Calculations on ThCoGa4 in Cmcm with DFT (r2SCAN) yield an E$_{form}$ of -0.46 eV atom⁻¹.